DFT results

When SrAl2Sb2O7 in R32 is calculated with DFT (r2SCAN), the density is 4.26 g/cc, the decomposition energy ΔEd (compound minus competing phases) is 25 meV per atom and the cohesive energy is 5.36 eV/atom.

We ran hybrid DFT (HSE06) on BiPdSbO6 in P312 and found that its calculated Eg^dir is 2.58 eV.